HSE06 with spin–orbit coupling gives valence-band holes in Cu4In3AlSe8 [#1] a max. power factor/τ (T = 300 K) of 8.1 ×10¹⁰ W/(m K² s), a max. power factor/τ (T = 600 K) of 25 ×10¹⁰ W/(m K² s) and a max. power factor/τ (T = 900 K) of 43 ×10¹⁰ W/(m K² s).

r2SCAN with spin–orbit coupling predicts that conduction-band electrons in Ba2Ti3O8 [#12] has a max. power factor/τ (T = 300 K) of 13 ×10¹⁰ W/(m K² s), a max. power factor/τ (T = 600 K) of 21 ×10¹⁰ W/(m K² s) and a max. power factor/τ (T = 900 K) of 25 ×10¹⁰ W/(m K² s).

HSE06 with spin–orbit coupling gives conduction-band electrons in α-Be3N2 a max. power factor/τ (T = 300 K) of 5.2 ×10¹⁰ W/(m K² s), a max. power factor/τ (T = 600 K) of 17 ×10¹⁰ W/(m K² s) and a max. power factor/τ (T = 900 K) of 35 ×10¹⁰ W/(m K² s).

r2SCAN with spin–orbit coupling gives conduction-band electrons in AgAlP2S6 [#5] a peak thermoelectric power factor per relaxation time at room temperature for a thermopower magnitude of 100 μV/K or more of 2.7 ×10¹⁰ W/(m K² s).

r2SCAN with spin–orbit coupling gives conduction-band electrons in CuAu-type CuInS2 (remark: The undoped crystal's own electrons and holes change the coefficient by 10 μV/K or more up to 10¹⁸ per cm³ at 600 K and up to 10¹⁹ at 900 K, and the second set's often at heavier doping and lower temperature too. Those values hang on the gap, and on giving electrons and holes the same relaxation time. r2SCAN usually makes a gap too narrow. HSE06 gives these bands a gap of 1.12 eV) a max. power factor/τ (T = 300 K) of 1.1 ×10¹⁰ W/(m K² s), a max. power factor/τ (T = 600 K) of 3.1 ×10¹⁰ W/(m K² s) and a max. power factor/τ (T = 900 K) of 6.4 ×10¹⁰ W/(m K² s).

HSE06 with spin–orbit coupling predicts that conduction-band electrons in CuMg2InSe4 [#8] has a max. power factor/τ (T = 300 K) of 1.6 ×10¹⁰ W/(m K² s), a max. power factor/τ (T = 600 K) of 4.3 ×10¹⁰ W/(m K² s) and a max. power factor/τ (T = 900 K) of 8.0 ×10¹⁰ W/(m K² s).

r2SCAN with spin–orbit coupling gives valence-band holes in InTe [#160] (remark: The undoped crystal's own electrons and holes change the coefficient by 10 μV/K or more up to 10¹⁸ per cm³ at 900 K, and the second set's often at heavier doping and lower temperature too. Those values hang on the gap, and on giving electrons and holes the same relaxation time. r2SCAN usually makes a gap too narrow. HSE06 gives these bands a gap of 0.90 eV) a max. power factor/τ (T = 300 K) of 3.3 ×10¹⁰ W/(m K² s), a max. power factor/τ (T = 600 K) of 8.6 ×10¹⁰ W/(m K² s) and a max. power factor/τ (T = 900 K) of 15 ×10¹⁰ W/(m K² s).

HSE06 with spin–orbit coupling predicts that valence-band holes in InSn2Br5 [#140] has a max. power factor/τ (T = 300 K) of 22 ×10¹⁰ W/(m K² s), a max. power factor/τ (T = 600 K) of 33 ×10¹⁰ W/(m K² s) and a max. power factor/τ (T = 900 K) of 35 ×10¹⁰ W/(m K² s).

r2SCAN with spin–orbit coupling predicts that holes in Ca4SbPO [I4mm] has a max. power factor/τ (T = 300 K) of 5.7 ×10¹⁰ W/(m K² s), a max. power factor/τ (T = 600 K) of 19 ×10¹⁰ W/(m K² s) and a max. power factor/τ (T = 900 K) of 35 ×10¹⁰ W/(m K² s).

HSE06 with spin–orbit coupling predicts that conduction-band electrons in MgCdSn2As4 [#82] has a peak thermoelectric power factor per relaxation time at 900 K for a thermopower magnitude of 100 μV/K or more of 4.8 ×10¹⁰ W/(m K² s).

HSE06 with spin–orbit coupling predicts that conduction-band electrons in CaAg2MgF6 [#14] has a max. power factor/τ (T = 900 K) of 15 ×10¹⁰ W/(m K² s).

HSE06 with spin–orbit coupling gives valence-band holes in BeP2 [#15] a max. power factor/τ (T = 300 K) of 10 ×10¹⁰ W/(m K² s), a max. power factor/τ (T = 600 K) of 34 ×10¹⁰ W/(m K² s) and a max. power factor/τ (T = 900 K) of 60 ×10¹⁰ W/(m K² s).

r2SCAN with spin–orbit coupling gives conduction-band electrons in BaSrHfZrO6 [#4] a peak thermoelectric power factor per relaxation time at room temperature for a thermopower magnitude of 100 μV/K or more of 9.1 ×10¹⁰ W/(m K² s).

HSE06 with spin–orbit coupling gives electrons in ZnBe3Se4 [P-43m] a max. power factor/τ (T = 300 K) of 9.5 ×10¹⁰ W/(m K² s), a max. power factor/τ (T = 600 K) of 26 ×10¹⁰ W/(m K² s) and a max. power factor/τ (T = 900 K) of 46 ×10¹⁰ W/(m K² s).

HSE06 with spin–orbit coupling predicts that valence-band holes in Tl2WO4 [#164] has a max. power factor/τ (T = 300 K) of 17 ×10¹⁰ W/(m K² s), a max. power factor/τ (T = 600 K) of 24 ×10¹⁰ W/(m K² s) and a max. power factor/τ (T = 900 K) of 24 ×10¹⁰ W/(m K² s).

r2SCAN with spin–orbit coupling predicts that valence-band holes in alpha-UO2(OH)2 has a peak thermoelectric power factor per relaxation time at room temperature for a thermopower magnitude of 100 μV/K or more of 7.3 ×10¹⁰ W/(m K² s).

r2SCAN with spin–orbit coupling gives valence-band holes in C7H9N2NaO6 [#2] (remark: The undoped crystal's own electrons and holes change the coefficient by 10 μV/K or more up to 10¹⁸ per cm³ at 900 K, and the second set's often at heavier doping and lower temperature too. Those values hang on the gap, and on giving electrons and holes the same relaxation time. r2SCAN usually makes a gap too narrow. HSE06 gives these bands a gap of 2.17 eV; The holes are so heavy that they may hop rather than move in bands, which the calculation assumes) a max. power factor/τ (T = 300 K) of 7.2 ×10¹⁰ W/(m K² s), a max. power factor/τ (T = 600 K) of 11 ×10¹⁰ W/(m K² s) and a max. power factor/τ (T = 900 K) of 13 ×10¹⁰ W/(m K² s).

r2SCAN with spin–orbit coupling predicts that valence-band holes in BeSnAsP [#9] (remark: The undoped crystal's own electrons and holes change the coefficient by 10 μV/K or more up to 10¹⁸ per cm³ at 900 K, and the second set's often at heavier doping and lower temperature too. Those values hang on the gap, and on giving electrons and holes the same relaxation time. r2SCAN usually makes a gap too narrow. HSE06 gives these bands a gap of 1.34 eV) has a max. power factor/τ (T = 300 K) of 7.5 ×10¹⁰ W/(m K² s), a max. power factor/τ (T = 600 K) of 28 ×10¹⁰ W/(m K² s) and a max. power factor/τ (T = 900 K) of 56 ×10¹⁰ W/(m K² s).

r2SCAN with spin–orbit coupling predicts that valence-band holes in Sr2InTaO6 [#225] has a max. power factor/τ (T = 300 K) of 35 ×10¹⁰ W/(m K² s), a max. power factor/τ (T = 600 K) of 73 ×10¹⁰ W/(m K² s) and a max. power factor/τ (T = 900 K) of 89 ×10¹⁰ W/(m K² s).

HSE06 with spin–orbit coupling gives valence-band holes in ZnIn2Te2S2 [#1] a max. power factor/τ (T = 300 K) of 5.6 ×10¹⁰ W/(m K² s), a max. power factor/τ (T = 600 K) of 15 ×10¹⁰ W/(m K² s) and a max. power factor/τ (T = 900 K) of 26 ×10¹⁰ W/(m K² s).

r2SCAN with spin–orbit coupling gives valence-band holes in CaCuAsO4 [#74] a max. power factor/τ (T = 300 K) of 8.8 ×10¹⁰ W/(m K² s), a max. power factor/τ (T = 600 K) of 20 ×10¹⁰ W/(m K² s) and a max. power factor/τ (T = 900 K) of 26 ×10¹⁰ W/(m K² s).

HSE06 with spin–orbit coupling predicts that holes in Mg4P6ON12 [I-43m] has a max. power factor/τ (T = 300 K) of 26 ×10¹⁰ W/(m K² s), a max. power factor/τ (T = 600 K) of 34 ×10¹⁰ W/(m K² s) and a max. power factor/τ (T = 900 K) of 35 ×10¹⁰ W/(m K² s).

r2SCAN with spin–orbit coupling gives conduction-band electrons in Y3In3TiS8 [#166] (remark: The undoped crystal's own electrons and holes change the coefficient by 10 μV/K or more up to 10²⁰ per cm³ at 300 K, up to 10²⁰ at 600 K and up to 10²¹ at 900 K, and the second set's often at heavier doping and lower temperature too. Those values, of which some even have their sign reversed, hang on the gap, and on giving electrons and holes the same relaxation time. r2SCAN usually makes a gap too narrow. HSE06 gives these bands a gap of 0.30 eV) a peak thermoelectric power factor per relaxation time at room temperature for a thermopower magnitude of 100 μV/K or more of 4.3 ×10¹⁰ W/(m K² s).

HSE06 with spin–orbit coupling predicts that holes in Mg3ZnO4 [Pm-3m] has a max. power factor/τ (T = 300 K) of 37 ×10¹⁰ W/(m K² s), a max. power factor/τ (T = 600 K) of 68 ×10¹⁰ W/(m K² s) and a max. power factor/τ (T = 900 K) of 93 ×10¹⁰ W/(m K² s).